First-principles data

formula, symmetry, method, remark, result
SrBi3Fe3TiO12, R3, HSE06, -, unit cell volume (hexagonal axes) 749.5 Å³; number of atoms in the cell 60; volume per atom 12.49 Å³
monoclinic In5GaAl2N6Sb2, "Pm, no. 6", PET-MAD-S 1.6 (machine-learned potential), -, unit cell volume (16 atoms) 274.1 Å³
orthorhombic Al2PSb, "Pmn2_1, no. 31", PBEsol, -, unit cell volume 195.6 Å³; number of formula units Z 2; volume per atom 24.45 Å³
rhombohedral Bi2AsTe, "R-3m, no. 166", HSE06, -, unit cell volume (hexagonal axes) 355.6 Å³; number of atoms in the cell 12
orthorhombic V2Ni2PtPd, "Pmm2, no. 25", r2SCAN, -, unit cell volume (6 atoms) 76.52 Å³; volume per atom 12.75 Å³
monoclinic Sn6In6P2N, "C2/m, no. 12", PET-OMat-S (machine-learned potential), -, unit cell volume (Z = 2) 765.3 Å³
tetragonal LuFeNSe, "P4/mmm, no. 123", r2SCAN, not the ground state, unit cell volume (4 atoms) 64.39 Å³
tetragonal MgPdZn2, "I4/mmm, no. 139", PBEsol, -, unit cell volume (8 atoms) 116.6 Å³
1T-PdS2, P-3m1, rVV10, -, unit cell volume 54.86 Å³; number of atoms in the cell 3; volume per atom 18.29 Å³
hexagonal CaFeOS, "P6_3mc, no. 186", r2SCAN, -, unit cell volume (8 atoms) 136.1 Å³
cubic LAO, "Pm-3m, no. 221", r2SCANh, -, unit cell volume (Z = 1) 54.00 Å³
orthorhombic Ba2GaSi3, "Fmmm, no. 69", r2SCAN, -, unit cell volume 1236 Å³; number of atoms in the cell 48
YScRhPd, Imm2, PET-MAD-S 1.6 (machine-learned potential), -, unit cell volume (8 atoms) 151.9 Å³
K2PtBr4, P4/mmm, r2SCAN+rVV10, -, unit cell volume (Z = 1) 227.4 Å³; volume per atom 32.48 Å³
rhombohedral SiNH6F, "R3m, no. 160", r2SCAN+D3(BJ), -, "unit cell volume (hexagonal axes, 27 atoms) 262.6 Å³"
tetragonal Ba2As, "I4/mmm, no. 139", PET-OMAD-S (machine-learned potential), -, unit cell volume 433.3 Å³; number of formula units Z 4